Calculated properties

* AuCuRhY in Pmmm, No. 47: DFT-r2SCAN avg. Bader charge (Y) 1.70 e, avg. Bader charge (Rh) -0.72 e, avg. Bader charge (Cu) -0.07 e, avg. Bader charge (Au) -0.91 e